[HSE06+D3(BJ)] Ti3S3Se2Te (R3), +3.6% uniaxial strain along [0001], other dimensions held: calculated band gap = 0.00 eV
[r2SCAN+SOC] WCu₃ (P6₃/mmc), lattice parameters set to WIr₃ values: calculated band gap = 0.00 eV